First-principles data

Task: estimate the r²SCAN + spin-orbit coupling result for BiNaKCs (P-3m1).
Answer: band gap Eg including spin-orbit coupling (r2SCAN) 0.07 eV